| Crystal | Space group | Case | Theory | Remark | Result |
|---|---|---|---|---|---|
| Ra2ScIrO6 | Fm-3m | - | r²SCAN | - | EFG Vzz (Ra) 0.00 ×10²¹ V/m²; EFG Vzz (Sc) 0.00 ×10²¹ V/m²; EFG Vzz (Ir) 0.00 ×10²¹ V/m²; EFG Vzz (O) 8.73 ×10²¹ V/m²; asymmetry parameter of the electric field gradient at O 0.00; modulus of the oxygen nuclear quadrupole coupling e²Qq/h 5.40 MHz |
| RbBa2OsO6 | P21/c | 189Os Mössbauer spectrum | r²SCAN | - | δ(Os) relative to the ¹⁸⁹Ir source -1.89 mm/s |
| Ti2RhPtGa2 | P-6m2 | +2.4% biaxial strain in the (0001) plane | GGA-PBEsol | - | near-Fermi-level density of states (DOS, window half-width ≈ 0.2 eV) 0.476 states/eV per atom; E_strain 17.46 meV atom⁻¹; average in-plane stress (tensile positive) 8.057 GPa |
| Na5CaTaP4 | Cc | - | r²SCAN | - | hull distance 0.0 meV atom⁻¹; cohesive energy (E_coh) 3.42 eV per atom; ρ 2.89 g/cm3; E_form (SOC) -0.790 eV per atom |
| Re (0001) coating on CaSnO3 (001) | - | - | r²SCAN+rVV10 with HSE06 band edges | - | n-type barrier height 0.422 eV |
| ZnIn2Ga3 | Cm | - | r²SCAN | - | Zn 3d PDOS at EF (states/eV/Zn atom) 0.010; In 5s PDOS at EF (states/eV/In atom) 0.13; In 5p PDOS at EF (states/eV/In atom) 0.24; Ga 4s PDOS at EF (states/eV/Ga atom) 0.083; Ga 4p PDOS at EF (states/eV/Ga atom) 0.25 |
| AuIn5 | C2/m | - | r²SCAN | - | per-atom electron population of the occupied Au(5d) states 9.6; centre of gravity of the occupied Au 5d states with respect to the Fermi energy -5.06 eV; per-atom electron population of the occupied In(5s) states 1.2; centre of gravity of the occupied In 5s states with respect to the Fermi energy -5.02 eV; per-atom electron population of the occupied In(5p) states 1.8; centre of gravity of the occupied In 5p states with respect to the Fermi energy -3.46 eV |
| C7H7CuINO2 | P21/c | - | r²SCAN+rVV10 | - | n-type DOS effective mass 3.8 m_e; conduction band effective density of states Nc at 300 K 1.9e+20 per cm³; E_CB2 − E_CB1 0.00 eV; hole effective mass 4.3 m_e; density-of-states mass md* for holes 4.7 m_e; VB effective density of states at 300 K 2.6e+20 per cm³ |
| BiAsN | Cm | - | r²SCAN | signs depend on the cell's orientation | second harmonic generation (SHG) coefficient d11 262 pm/V; second harmonic generation (SHG) coefficient d12 -261 pm/V; second harmonic generation (SHG) coefficient d13 18.7 pm/V; second harmonic generation (SHG) coefficient d32 5.62 pm/V; second harmonic generation (SHG) coefficient d33 -3.70 pm/V; second harmonic generation (SHG) coefficient d31 -0.99 pm/V |
| ordered Sn0.5Si3Ge2.5C | R3m | - | MACE-MPA-0 (machine-learned potential) | - | lowest optical-branch frequency at the BZ center (negative for an imaginary mode) 37.36 cm⁻¹ |
| RbPrTe4 | P4/nbm | (001) surface | r²SCAN+rVV10 | may be polar | specific surface energy 0.6 J m-2 |
| Cs3La3PuO8 | R-3m | - | r²SCAN+U | - | per-atom electron population of the occupied Pu(6d) states 1.4; occupied Pu 6d band center relative to the valence band maximum -2.85 eV; per-atom electron population of the occupied Pu(5f) states 4.8; occupied Pu 5f band center relative to the valence band maximum -1.23 eV; per-atom electron population of the occupied O(2p) states 4.9; occupied O 2p band center relative to the valence band maximum -2.14 eV |